Computed values

r2SCAN gives hexagonal Sc<sub>2</sub>AlHf<sub>2</sub>N<sub>3</sub> (space group No. 194) a bulk modulus B of 183 GPa.

PBEsol gives rhombohedral BeZn<sub>6</sub>Se<sub>7</sub> (space group No. 160) a bulk modulus B of 67 GPa.

r2SCAN predicts that orthorhombic TaVMn (space group No. 74) has a bulk modulus B of 189 GPa.

r2SCAN predicts that tetragonal AgHg<sub>2</sub>InTe<sub>4</sub> (space group No. 121) has a bulk modulus B of 41 GPa.

PET-OMat-S (machine-learned potential) predicts that cubic Ca<sub>4</sub>Fe (space group No. 221) has a bulk modulus B of 23 GPa.

r²SCAN+U predicts that monoclinic yttrium nickelate perovskite has a bulk modulus B of 191 GPa.

PET-OMat-S (machine-learned potential) predicts that monoclinic MgCdZnTeSe<sub>2</sub> (space group No. 6) has a bulk modulus B of 43 GPa.

r2SCAN gives Gd2Te4O11 (space group C2/c) a bulk modulus B of 59 GPa.

PET-MAD-S 1.6 (machine-learned potential) predicts that AuAgCl6 (space group R-3) has a bulk modulus B of 21 GPa.

r2SCAN predicts that Zn2GaAsS2 (space group Imm2) has a bulk modulus B of 75 GPa.

r2SCAN predicts that tetragonal Zr<sub>4</sub>RhIr (space group No. 97) has a bulk modulus B of 131 GPa.

r2SCAN predicts that monoclinic La<sub>4</sub>YIn (space group No. 11) has a bulk modulus B of 34 GPa.